Calculated properties

Within DFT (r2SCAN), Ba₃GdO₉Re₂ (P6₃/mmc, no. 194) is found to have a C_v(50 K) of 88 J/(mol K), a C_v(100 K) of 176 J/(mol K), a C_v(200 K) of 272 J/(mol K), a C_v(298 K) of 315 J/(mol K), a C_v(600 K) of 357 J/(mol K) and a C_v(1000 K) of 368 J/(mol K).